Calculated properties

| Compound | Space group | Theory | Remark | Result |
|---|---|---|---|---|
| CuCr2S4 | C2/m | MACE-MPA-0 (machine-learned potential) | not the ground state | unit cell volume (14 atoms) 236.4 Å³; volume per atom 16.88 Å³ |
| HgPbSe<sub>2</sub> (mercury lead selenide) | P3m1, trigonal | PBE+D3(BJ) | - | unit-cell volume 137.5 Å³; number of atoms in the cell 4; volume per atom 34.38 Å³ |
| epsilon-FeSi-type NiSi | - | SevenNet-l3i5 (machine-learned potential) | - | unit cell volume (8 atoms) 91.74 Å³; volume per atom 11.47 Å³ |
| wurtzite InSb | P63mc | PBE+D3(BJ) | - | volume of the unit cell (4 atoms) 142.0 Å³; volume per atom 35.49 Å³ |
| MgTiGa2 | P4/mmm | AM05 | - | volume of the unit cell (Z = 1) 63.74 Å³; volume per atom 15.93 Å³ |
| CaAl<sub>2</sub>C<sub>2</sub> (calcium aluminum carbide) | P-3m1, trigonal | r2SCAN meta-GGA | - | volume of the conventional unit cell 64.80 Å³; number of atoms in the cell 5 |
| α-quartz SiO<sub>2</sub> | P3<sub>2</sub>21, trigonal | non-SCC DFTB (tight binding) | - | unit cell volume 110.6 Å³; number of formula units Z 3 |
| Zr3TaSi2 | P-3m1 | SG4 | - | unit cell volume 107.1 Å³; number of atoms in the cell 6 |
| CsTlClI | P4mm, tetragonal | PET-OMat-S (machine-learned potential) | - | volume of the conventional unit cell (4 atoms) 193.7 Å³ |
| Sr<sub>2</sub>TiHfO<sub>6</sub> (strontium titanium hafnium oxide) | P4/mmm, tetragonal | DFT (PBE) | - | unit cell volume 133.0 Å³; number of formula units Z 1; volume per atom 13.30 Å³ |
| MnAgGa intermetallic | P6<sub>3</sub>/mmc, hexagonal | DFT (PBEsol) | - | cell volume V 90.36 Å³; number of atoms in the cell 6 |
| Hf<sub>5</sub>C<sub>5</sub>O<sub>2</sub> | C2/m, monoclinic | AM05 | - | cell volume V 284.4 Å³; number of atoms in the cell 24; volume per atom 11.85 Å³ |
| Ag6PbCl8 | R-3 | r2SCAN meta-GGA | - | unit cell volume (hexagonal axes, Z = 3) 1080 Å³ |
| MgPtZn intermetallic | Cmcm, orthorhombic | r2SCAN meta-GGA | - | unit cell volume (Z = 4) 198.8 Å³ |
| ZrSnSe<sub>4</sub> (zirconium tin selenide) | P-4m2, tetragonal | DFT (PBEsol) | - | unit cell volume (6 atoms) 146.4 Å³ |
| BaGd<sub>2</sub>NiO<sub>5</sub> (barium gadolinium nickel oxide) | Immm, orthorhombic | r²SCAN+U | - | conventional cell volume 253.8 Å³; number of formula units Z 2 |